First-principles data

compound & space group & system & functional & remark & specific surface energy [J m⁻²] \\
\hline
Ga$_2$La$_3$Ge$_4$(110) surface & C2/m, No. 12 & 12.0 Å film & r²SCAN+SOC & doubtful: it includes the strain energy of another functional's geometry & 0.8 \\
Ni2AuCuSn4 & P-3m1 & (10-10) surface, 3.5 Å film & AM05 & doubtful: it includes the strain energy of another functional's geometry & 1.1 \\
NiPt$_2$CoFe$_2$(110) surface & P4mm, No. 99 & 3.7 Å film & EAM (force field) & - & 2.5 \\
ordered Ta$_{0.75}$Nb$_{0.25}$Re(116) surface & I4/mmm, No. 139 & - & r2SCAN & - & 3.6 \\
Zr$_9$Hf$_3$O$_{23}$(021) surface & P1, No. 1 & - & r2SCAN & - & 1.2 \\
BeMgSe$_2$(103) surface & I-42d, No. 122 & - & r2SCAN & - & 0.7 \\
AlHgI$_4$(100) surface & P-1, No. 2 & - & r²SCAN+rVV10 & - & 0.2 \\
AlBaLiF$_6$(11-1) surface & P2$_1$/c, No. 14 & - & r2SCAN & - & 0.6 \\